According to DFT-r2SCAN, KMgP3O9 (R3) has a Bader volume averaged over K sites of 20.2 Å3, a Bader volume averaged over Mg sites of 4.6 Å3, a Bader volume averaged over P sites of 3.0 Å3 and a Bader volume averaged over O sites of 17.0 Å3.
At the r2SCAN+U level, RbLi2PuCl6 (R-3) shows a m(Pu) of 4.72 μ_B.
At the r2SCAN+SOC level, electrons in CdCN3H6I3 (Cc) shows a S at carrier concentration 1e+18 cm⁻³ and T = 900 K of -561 uV/K, a S at carrier concentration 1e+19 cm⁻³ and T = 900 K of -365 uV/K, a S at carrier concentration 1e+20 cm⁻³ and T = 900 K of -192 uV/K and a S at carrier concentration 1e+21 cm⁻³ and T = 900 K of -82 uV/K.
At the DFT-r2SCAN level, BaPt2Ge2 (Cmcm) shows a real part of the dielectric function at 633 nm of 1.2 and a dielectric loss factor ε″ at 633 nm wavelength of 22.